DFT (r2SCAN) gives In3AlP3As in Pm a unit cell volume of 199.2 Å³ and a number of formula units Z of 1.
DFT (r2SCAN) predicts that Ta6RhPd in Pm-3 has a unit cell volume of 136.6 Å³, a number of formula units Z of 1 and a volume per atom of 17.07 Å³.
DFT (r2SCAN) gives PtRh2Co3 in P6_322 a unit cell volume of 154.6 Å³, a number of formula units Z of 2 and a volume per atom of 12.88 Å³.
DFT (r2SCAN) gives Pd5CsAs3 in Cmcm a unit cell volume (36 atoms) of 716.4 Å³ and a volume per atom of 19.90 Å³.
DFT (r2SCAN) predicts that Al2Cr5C3 in R-3m has a unit cell volume (hexagonal axes) of 325.2 Å³ and a number of atoms in the cell of 30.
DFT (PBEsol) predicts that Sn4Pd2Sc3 in P-6 has a unit cell volume (Z = 1) of 186.3 Å³.
MACE-MPA-0 (machine-learned potential) gives Zn3Ni2Ru in P4/mmm a unit cell volume (6 atoms) of 76.06 Å³.
N12 predicts that SnPdSb in F-43m has a unit cell volume (Z = 4) of 273.5 Å³.
DFT (PBEsol) predicts that PdSe in P4_2/mmc has a unit cell volume (Z = 2) of 85.50 Å³ and a volume per atom of 21.38 Å³.
HSE12s gives NbMo6 in R-3m a unit cell volume (hexagonal axes, Z = 3) of 328.4 Å³.
vdW-DF-C09 predicts that Pt3Ta4 in P6/mmm has a unit cell volume of 116.1 Å³ and a number of formula units Z of 1.
DFT (r2SCAN) gives PtFePbO6 in P-3 a unit cell volume (18 atoms) of 218.2 Å³ and a volume per atom of 12.12 Å³.
DFT (r2SCAN) gives Au5W in P-62m a unit cell volume of 102.5 Å³, a number of formula units Z of 1 and a volume per atom of 17.08 Å³.
DFT (PBE) predicts that Sn4AgAu3 in R3 has a unit cell volume (hexagonal axes, 24 atoms) of 549.7 Å³ and a volume per atom of 22.90 Å³.
vdW-DF predicts that MgCd4STe4 in Cm has a unit cell volume of 709.2 Å³ and a number of atoms in the cell of 20.
LDA+U gives ZnAu2SiTe4 in I-42m a unit cell volume of 448.0 Å³ and a number of atoms in the cell of 16.
r²SCAN+U gives ZnFeInO4 in P4/mmm a unit cell volume of 197.8 Å³ and a number of atoms in the cell of 14.
rVV10 gives C6H5FN2O2 in P2_1/c a unit cell volume of 601.4 Å³, a number of formula units Z of 4 and a volume per atom of 9.397 Å³.
MACE-MPA-0 (machine-learned potential) gives V3AlO6 in R3 (remark: not the ground state) a unit cell volume (hexagonal axes, 30 atoms) of 304.4 Å³ and a volume per atom of 10.15 Å³.
DFT (r2SCAN) predicts that MoTi3SiB7 in Cmcm has a unit cell volume of 436.8 Å³ and a number of atoms in the cell of 48.
DFT (r2SCAN) predicts that ZrMg in P-3m1 has a unit cell volume (4 atoms) of 93.14 Å³.
r²SCAN+rVV10 gives C21H15FO2 in P2_1 a unit cell volume (Z = 2) of 737.9 Å³.
r²SCANh predicts that Cs2TeS3 in Pnma has a unit cell volume (24 atoms) of 1039 Å³ and a volume per atom of 43.29 Å³.
r²SCAN+U predicts that Y2Cu3O6 in C2/m has a unit cell volume of 517.4 Å³, a number of atoms in the cell of 44 and a volume per atom of 11.76 Å³.
PET-MAD-S 1.6 (machine-learned potential) predicts that SiC in P3m1 has a unit cell volume (Z = 5) of 103.5 Å³.
MS2 gives beta-FeSi2 a unit cell volume (48 atoms) of 584.6 Å³.
HSEsol predicts that PdHg2Rb2Cl8 in C2/m has a unit cell volume of 722.5 Å³ and a number of atoms in the cell of 26.
PET-OMat-S (machine-learned potential) gives Zr3Si3N8 in R3 a unit cell volume (hexagonal axes, 42 atoms) of 505.5 Å³ and a volume per atom of 12.04 Å³.
PET-OMat-S (machine-learned potential) predicts that Ga2NiBa in Cmcm has a unit cell volume (Z = 4) of 360.0 Å³.
DFT (LDA) predicts that wurtzite GaAs in P63mc has a unit cell volume (Z = 2) of 89.25 Å³.
DFT (r2SCAN) predicts that Mg4YLa in F-43m has a unit cell volume of 648.7 Å³ and a number of atoms in the cell of 24.
B3LYP predicts that Mg2TaN3 in C2/m has a unit cell volume of 253.9 Å³, a number of formula units Z of 4 and a volume per atom of 10.58 Å³.